[r²SCAN with spin–orbit coupling] BaMgAsF (space group P4/nmm), mobile electrons: Seebeck coefficient at 600 K and a carrier concentration of 1e+18 cm⁻³ = -496 uV/K, Seebeck coefficient at 600 K and a carrier concentration of 1e+19 cm⁻³ = -301 uV/K, Seebeck coefficient at 600 K and a carrier concentration of 1e+20 cm⁻³ = -131 uV/K
[HSE06 with spin–orbit coupling] 4H-ZnS (space group P63mc), electrons: Seebeck coefficient at 600 K and a carrier concentration of 1e+18 cm⁻³ = -380 uV/K, Seebeck coefficient at 600 K and a carrier concentration of 1e+20 cm⁻³ = -63 uV/K
[HSE06 with spin–orbit coupling] Al2CTe (space group I-42d), holes: Seebeck coefficient at 600 K and a carrier concentration of 1e+18 cm⁻³ = 696 uV/K, Seebeck coefficient at 600 K and a carrier concentration of 1e+19 cm⁻³ = 498 uV/K, Seebeck coefficient at 600 K and a carrier concentration of 1e+20 cm⁻³ = 308 uV/K, Seebeck coefficient at 600 K and a carrier concentration of 1e+21 cm⁻³ = 138 uV/K
[HSE06 with spin–orbit coupling] CuAlSnSe4 (space group I-4), electrons: Seebeck coefficient at 600 K and a carrier concentration of 1e+18 cm⁻³ = -431 uV/K, Seebeck coefficient at 600 K and a carrier concentration of 1e+19 cm⁻³ = -252 uV/K, Seebeck coefficient at 600 K and a carrier concentration of 1e+20 cm⁻³ = -151 uV/K, Seebeck coefficient at 600 K and a carrier concentration of 1e+21 cm⁻³ = -69 uV/K
[HSE06 with spin–orbit coupling] ordered BiTe0.5S2.5 (space group Cmcm), holes: Seebeck coefficient at 600 K and a carrier concentration of 1e+18 cm⁻³ = 322 uV/K, Seebeck coefficient at 600 K and a carrier concentration of 1e+19 cm⁻³ = 440 uV/K, Seebeck coefficient at 600 K and a carrier concentration of 1e+20 cm⁻³ = 254 uV/K, Seebeck coefficient at 600 K and a carrier concentration of 1e+21 cm⁻³ = 97 uV/K
[HSE06 with spin–orbit coupling] CsLi2Cl3 (space group Pbcn), mobile electrons: Seebeck coefficient at 600 K and a carrier concentration of 1e+18 cm⁻³ = -470 uV/K, Seebeck coefficient at 600 K and a carrier concentration of 1e+19 cm⁻³ = -276 uV/K, Seebeck coefficient at 600 K and a carrier concentration of 1e+20 cm⁻³ = -109 uV/K
[r²SCAN with spin–orbit coupling] AgHg2AlSe4 (space group I-42m), holes (remark: The undoped crystal's own electrons and holes change the coefficient by 10 μV/K or more up to 10¹⁹ per cm³ at 600 K and up to 10²⁰ at 900 K, and the second set's often at heavier doping and lower temperature too. Those values, of which some even have their sign reversed, hang on the gap, and on giving electrons and holes the same relaxation time. r2SCAN usually makes a gap too narrow. HSE06 gives these bands a gap of 0.93 eV): Seebeck coefficient at 600 K and a carrier concentration of 1e+18 cm⁻³ = -10 uV/K, Seebeck coefficient at 600 K and a carrier concentration of 1e+19 cm⁻³ = 499 uV/K, Seebeck coefficient at 600 K and a carrier concentration of 1e+20 cm⁻³ = 330 uV/K, Seebeck coefficient at 600 K and a carrier concentration of 1e+21 cm⁻³ = 154 uV/K
[HSE06 with spin–orbit coupling] chalcopyrite MgSiAs2, mobile electrons: Seebeck coefficient at 600 K and a carrier concentration of 1e+18 cm⁻³ = -456 uV/K, Seebeck coefficient at 600 K and a carrier concentration of 1e+19 cm⁻³ = -264 uV/K, Seebeck coefficient at 600 K and a carrier concentration of 1e+20 cm⁻³ = -124 uV/K
[r²SCAN with spin–orbit coupling] MgSb2Se4 (space group C2/m), mobile electrons (remark: The undoped crystal's own electrons and holes change the coefficient by 10 μV/K or more up to 10¹⁸ per cm³ at 900 K, and the second set's often at heavier doping and lower temperature too. Those values hang on the gap, and on giving electrons and holes the same relaxation time. r2SCAN usually makes a gap too narrow. HSE06 gives these bands a gap of 1.21 eV): Seebeck coefficient at 600 K and a carrier concentration of 1e+18 cm⁻³ = -454 uV/K, Seebeck coefficient at 600 K and a carrier concentration of 1e+19 cm⁻³ = -262 uV/K, Seebeck coefficient at 600 K and a carrier concentration of 1e+20 cm⁻³ = -117 uV/K
[HSE06 with spin–orbit coupling] KMg(NH)(NH2) (space group Pnma), holes: Seebeck coefficient at 600 K and a carrier concentration of 1e+18 cm⁻³ = 724 uV/K, Seebeck coefficient at 600 K and a carrier concentration of 1e+19 cm⁻³ = 526 uV/K, Seebeck coefficient at 600 K and a carrier concentration of 1e+20 cm⁻³ = 326 uV/K, Seebeck coefficient at 600 K and a carrier concentration of 1e+21 cm⁻³ = 116 uV/K
[r²SCAN with spin–orbit coupling] Ca3Ta4O12F2 (space group R-3m), mobile electrons: Seebeck coefficient at 600 K and a carrier concentration of 1e+18 cm⁻³ = -686 uV/K, Seebeck coefficient at 600 K and a carrier concentration of 1e+19 cm⁻³ = -489 uV/K, Seebeck coefficient at 600 K and a carrier concentration of 1e+20 cm⁻³ = -297 uV/K, Seebeck coefficient at 600 K and a carrier concentration of 1e+21 cm⁻³ = -125 uV/K
[HSE06 with spin–orbit coupling] Ag5BiF8 (space group I-4m2), holes: Seebeck coefficient at 600 K and a carrier concentration of 1e+18 cm⁻³ = 777 uV/K, Seebeck coefficient at 600 K and a carrier concentration of 1e+19 cm⁻³ = 579 uV/K, Seebeck coefficient at 600 K and a carrier concentration of 1e+20 cm⁻³ = 381 uV/K, Seebeck coefficient at 600 K and a carrier concentration of 1e+21 cm⁻³ = 185 uV/K
[r²SCAN with spin–orbit coupling] Ba3SrSn2 (space group Ibam), electrons (remark: The undoped crystal's own electrons and holes change the coefficient by 10 μV/K or more up to 10¹⁸ per cm³ at 300 K, up to 10¹⁹ at 600 K and up to 10²⁰ at 900 K, and the second set's often at heavier doping and lower temperature too. Those values, of which some even have their sign reversed, hang on the gap, and on giving electrons and holes the same relaxation time. r2SCAN usually makes a gap too narrow): Seebeck coefficient at 600 K and a carrier concentration of 1e+18 cm⁻³ = -53 uV/K, Seebeck coefficient at 600 K and a carrier concentration of 1e+19 cm⁻³ = -223 uV/K, Seebeck coefficient at 600 K and a carrier concentration of 1e+20 cm⁻³ = -222 uV/K
[r²SCAN with spin–orbit coupling] Li2O2 (space group Immm), holes: Seebeck coefficient at 600 K and a carrier concentration of 1e+18 cm⁻³ = 716 uV/K, Seebeck coefficient at 600 K and a carrier concentration of 1e+19 cm⁻³ = 518 uV/K, Seebeck coefficient at 600 K and a carrier concentration of 1e+20 cm⁻³ = 323 uV/K, Seebeck coefficient at 600 K and a carrier concentration of 1e+21 cm⁻³ = 155 uV/K
[r²SCAN with spin–orbit coupling] CaAgAsO4 (space group Cmcm), holes: Seebeck coefficient at 600 K and a carrier concentration of 1e+18 cm⁻³ = 774 uV/K, Seebeck coefficient at 600 K and a carrier concentration of 1e+19 cm⁻³ = 576 uV/K, Seebeck coefficient at 600 K and a carrier concentration of 1e+20 cm⁻³ = 378 uV/K, Seebeck coefficient at 600 K and a carrier concentration of 1e+21 cm⁻³ = 187 uV/K
[r²SCAN with spin–orbit coupling] Li3AuO3 (space group P42/mnm), mobile electrons: Seebeck coefficient at 600 K and a carrier concentration of 1e+18 cm⁻³ = -726 uV/K, Seebeck coefficient at 600 K and a carrier concentration of 1e+19 cm⁻³ = -528 uV/K, Seebeck coefficient at 600 K and a carrier concentration of 1e+20 cm⁻³ = -332 uV/K, Seebeck coefficient at 600 K and a carrier concentration of 1e+21 cm⁻³ = -148 uV/K